First-principles data

MgMn$_2$Au$_2$Sn (Imm2) by N12 (remark: not the ground state; doubtful: it relaxed to a cell whose proportions differ from the given one's by over 8%) → cell volume V (Z = 2) 211.9 Å³
Yb(CO$_3$)(OH) (P2$_1$2$_1$2$_1$) by r2SCAN → unit-cell volume 279.2 Å³, number of formula units Z 4, volume per atom 9.970 Å³
diphosphorus pentaselenide (P2$_1$/c) by rev-vdW-DF2 → volume of the conventional unit cell 723.5 Å³, number of formula units Z 4
K$_2$CuIn$_3$Se$_6$ (C2/c) by LDA → volume of the conventional unit cell 2633 Å³, number of formula units Z 8
PtCu$_6$ (P$\bar{1}$) by EAM (force field) (remark: doubtful: it relaxed to a cell whose proportions differ from the given one's by over 8%) → cell volume V (7 atoms) 82.72 Å³
Mg5Mo6O15 (I-4m2) by r2SCAN → unit cell volume 560.6 Å³, number of atoms in the cell 52
MoCo (Pmma) by HSE06 → volume of the unit cell 49.61 Å³, number of atoms in the cell 4
Au$_2$Pd$_2$SnSb (I4mm) by SevenNet-l3i5 (machine-learned potential) → volume of the unit cell (12 atoms) 241.5 Å³
CaAuAs (Cmc2$_1$) by PET-OMat-S+D3(BJ) (machine-learned potential) → unit cell volume 258.0 Å³, number of formula units Z 4
BaAl$_2$As$_2$ (R$\bar{3}$m) by MACE-MPA-0 (machine-learned potential) → unit-cell volume (hexagonal axes) 400.3 Å³, number of atoms in the cell 15, volume per atom 26.69 Å³
Heusler InPd₂Dy by r2SCAN → volume of the unit cell (Z = 4) 308.1 Å³, volume per atom 19.25 Å³
CaSnF$_4$ (R$\bar{3}$m) by PBE → unit cell volume (hexagonal axes, Z = 3) 283.6 Å³, volume per atom 15.75 Å³